Computed values

Calculations on Zn8SeTe7 (Pmm2) with GGA-PBEsol yield a cell volume V of 433.3 Å³ and a number of formula units Z of 1.